Hf3Ag5 (P4/mmm) by r²SCAN => electronic density of states at the Fermi level N(E_F) 0.60 per eV per atom
TiRhCuIn (F-43m) by r²SCAN => electronic density of states at the Fermi level N(E_F) 0.78 per eV per atom
Ca2TiNbN4 (P2/m) by r²SCAN => electronic density of states at the Fermi level N(E_F) 0.24 per eV per atom
Ba6IrCu (R-3) by r²SCAN => electronic density of states at the Fermi level N(E_F) 0.82 per eV per atom